DFT results

ordered Sn$_{0.125}$Si$_{0.875}$ (space group P$\bar{4}$3m, no. 215) by optB88-vdW -> cell volume V 176.9 Å³, number of atoms in the cell 8, volume per atom 22.11 Å³